Calculated properties

LaY2TaO7 (Cmcm), at 600 K
functional: r²SCAN
cubic anharmonic force as a percentage of the harmonic force at classical thermal displacements: 20
percentage share of four-phonon interactions in the scattering of heat-conducting phonons: 12
percentage contribution of tunneling to thermal conductivity: 30